Simulation summary

compound, space group, case, method, superconducting temperature with 0.05 holes per atom in r2SCAN [K], superconducting temperature by anisotropic theory with 0.05 holes per atom in r2SCAN [K], electron-phonon coupling λ with 0.05 holes per atom in r2SCAN, logarithmic mean energy of the phonons that couple with 0.05 holes per atom in r2SCAN [meV]
CdBe4Te5, I-4, "carriers: holes, per-atom: 0.05", r2SCAN, 0.2, 0.2, 0.327, 20.7